Computed values

IrF4 in Fdd2 | LDA | magnetic moment: 0.20 μB per atom
MnZr3N5 in C2/m | r²SCAN | magnetic moment: 0.00 μB per atom
Zr3FeAu in Fmmm | r²SCAN | magnetic moment: 0.00 μB per atom
Cu2GaBSe4 in I-4 | r²SCAN | magnetic moment: 0.00 μB per atom
LiZr3Co8 in R3m | r²SCAN | magnetic moment: 0.74 μB per atom
Mo3CrRh4 in I4/mmm | r²SCAN | magnetic moment: 0.00 μB per atom
YSc3S6 in Ia-3 | r²SCAN | magnetic moment: 0.00 μB per atom
Co4Pd3Mn2 in C2/m | HSE | magnetic moment: 1.86 μB per atom
AuGa2AlAs2Te2 in P-4m2 | r2SCAN+rVV10 | magnetic moment: 0.00 μB per atom
CeTiGe in P4/nmm | r²SCAN | magnetic moment: 0.85 μB per atom
TiNi5Al4 in P4/mmm | r²SCAN | magnetic moment: 0.00 μB per atom
Cu3Ni2W2S11 in P3 | r2SCAN+rVV10 | magnetic moment: 0.00 μB per atom
SrLaFeSnO6 in Pc | r2SCAN+U | magnetic moment: 0.00 μB per atom
La2MgNiO6 in R-3 | r2SCAN+U | magnetic moment: 0.00 μB per atom
Hf2ReAg in P4/mmm | r2SCAN+rVV10 | magnetic moment: 0.00 μB per atom
VSe in P63/mmc, +2.4% uniaxial strain along [1-100] | HSE (remark: not the ground state) | magnetic moment: 1.50 μB per atom
CsCeTiS4 in P21/m | r2SCAN+rVV10 | magnetic moment: 0.14 μB per atom
TaMnNiRh in I-4m2, -0.75% uniaxial strain along [001] | r²SCAN | magnetic moment: 0.00 μB per atom
Na2MnF6 in P-31m, spins alternating (10-10) planes | r2SCAN+rVV10 | magnetic moment: 0.00 μB per atom
Y2CoRu3 in R-3m | r²SCAN | magnetic moment: 0.14 μB per atom
MnCo3Pt2Ni2 in P-4m2, at 16 GPa | LDA | magnetic moment: 1.12 μB per atom
In3Te4 in R-3m | r2SCAN+rVV10 | magnetic moment: 0.00 μB per atom
CsAgF3 in I4/mcm | r²SCAN | magnetic moment: 0.00 μB per atom
Mn2PdI6 in P-31m | r2SCAN+U+rVV10 | magnetic moment: 0.00 μB per atom